[DFT (r2SCAN)] Ca₂Rh₄IrB₄ in Fmmm, no. 69: Rh–B nearest-neighbor distance = 2.11 Å, Ir–B nearest-neighbor distance = 2.14 Å, Ca–B nearest-neighbor distance = 2.97 Å
[r2SCAN+rVV10] Tl3PuBr2Cl6 in C2/m: Pu–Cl nearest-neighbor distance = 2.63 Å, Tl–Br nearest-neighbor distance = 2.71 Å, Tl–Cl nearest-neighbor distance = 2.89 Å
[DFT (r2SCAN)] LiLaTh₂N₄ in Cmcm, no. 63: Li–N nearest-neighbor distance = 1.97 Å, Th–N nearest-neighbor distance = 2.42 Å, La–N nearest-neighbor distance = 2.53 Å
[DFT (r2SCAN)] Y2Pd6P in Fm-3m: Pd–P nearest-neighbor distance = 2.29 Å, Y–Pd nearest-neighbor distance = 3.04 Å
[DFT (r2SCAN)] ZrAu₈ in I4/mmm, no. 139: Zr–Au nearest-neighbor distance = 2.90 Å, d_NN(Au–Au) = 2.92 Å
[r2SCAN+rVV10] Fr₂TlAlCl₆ in Fm3̄m, no. 225: Al–Cl nearest-neighbor distance = 2.33 Å, Tl–Cl nearest-neighbor distance = 3.02 Å, Fr–Cl nearest-neighbor distance = 3.80 Å
[DFT (r2SCAN)] Ca3LaRh2 in C2/m: d_NN(Rh–Rh) = 2.73 Å, La–Rh nearest-neighbor distance = 2.82 Å, Ca–Rh nearest-neighbor distance = 2.90 Å
[DFT (r2SCAN)] CoNiSb₆ in C2/m, no. 12: Co–Sb nearest-neighbor distance = 2.53 Å, Ni–Sb nearest-neighbor distance = 2.56 Å
[DFT (r2SCAN)] Mg4Pt3Zn in I4/mmm: Mg–Pt nearest-neighbor distance = 2.71 Å, Mg–Zn nearest-neighbor distance = 2.79 Å
[r2SCAN+rVV10] Ba₃Sr₃Sb₂As₄ in P6̄2m, no. 189: d_NN(As–As) = 2.54 Å, d_NN(Sb–Sb) = 2.88 Å, Sr–As nearest-neighbor distance = 3.17 Å, Ba–As nearest-neighbor distance = 3.40 Å
[r2SCAN+rVV10] KPaPd₂Sb₂ in P3̄m1, no. 164: Pd–Sb nearest-neighbor distance = 2.65 Å, Pa–Pd nearest-neighbor distance = 3.05 Å, K–Sb nearest-neighbor distance = 3.58 Å
[DFT (r2SCAN)] K₂BiCu₃F₁₂ in R3̄m, no. 166: Cu–F nearest-neighbor distance = 1.89 Å, Bi–F nearest-neighbor distance = 2.41 Å, K–F nearest-neighbor distance = 2.60 Å
[r2SCAN+U] Ti₆VO₁₂ in P1̄, no. 2: Ti–O nearest-neighbor distance = 1.89 Å, V–O nearest-neighbor distance = 1.95 Å
[DFT (r2SCAN)] Zr₃Fe₂Ga₄ in C2/m, no. 12: Fe–Ga nearest-neighbor distance = 2.43 Å, Zr–Fe nearest-neighbor distance = 2.83 Å, Zr–Ga nearest-neighbor distance = 2.85 Å
[r2SCAN+rVV10] C2H3BF4LiN in P21/c: C–H nearest-neighbor distance = 1.09 Å, C–N nearest-neighbor distance = 1.15 Å, B–F nearest-neighbor distance = 1.37 Å, Li–F nearest-neighbor distance = 1.86 Å
[DFT (r2SCAN)] Y₁₁Co₄Al₉ in Cmmm, no. 65: Y–Co nearest-neighbor distance = 2.70 Å, Co–Al nearest-neighbor distance = 2.75 Å, Y–Al nearest-neighbor distance = 3.06 Å
[DFT (r2SCAN)] HfZnGa in P-6m2: Zn–Ga nearest-neighbor distance = 2.46 Å, Hf–Zn nearest-neighbor distance = 2.92 Å
[r2SCAN+U] La3Mn4CmO12 in Pm: Mn–O nearest-neighbor distance = 1.94 Å, d_NN(Cm–O) = 2.35 Å, La–O nearest-neighbor distance = 2.41 Å
[r2SCAN+U] SrBiMnSbO₆ in Pc, no. 7: Sb–O nearest-neighbor distance = 1.97 Å, Mn–O nearest-neighbor distance = 2.13 Å, Bi–O nearest-neighbor distance = 2.28 Å, Sr–O nearest-neighbor distance = 2.50 Å
[DFT (r2SCAN)] MgIn₅Ga₂ in I4/mmm, no. 139: d_NN(Ga–Ga) = 3.07 Å, d_NN(In–In) = 3.07 Å, Mg–In nearest-neighbor distance = 3.07 Å
[DFT (r2SCAN)] MgAg₃Ga₂ in Cmmm, no. 65: d_NN(Ga–Ga) = 2.78 Å, Ag–Ga nearest-neighbor distance = 2.86 Å, d_NN(Ag–Ag) = 2.88 Å, Mg–Ag nearest-neighbor distance = 2.89 Å
[r2SCAN+rVV10] C₁₂H₈Ca₂O₆ in P2₁/c, no. 14: H–O nearest-neighbor distance = 0.96 Å, H–C nearest-neighbor distance = 1.08 Å, C–O nearest-neighbor distance = 1.26 Å, d_NN(C–C) = 1.37 Å, Ca–O nearest-neighbor distance = 2.32 Å
[DFT (r2SCAN)] Sc₂MgAu₃ in P4/mmm, no. 123: Sc–Au nearest-neighbor distance = 2.88 Å, Mg–Au nearest-neighbor distance = 2.90 Å
[DFT (r2SCAN)] La₂IrPd₃Sb₄ in P4̄m2, no. 115: Pd–Sb nearest-neighbor distance = 2.60 Å, Ir–Sb nearest-neighbor distance = 2.67 Å, La–Ir nearest-neighbor distance = 3.42 Å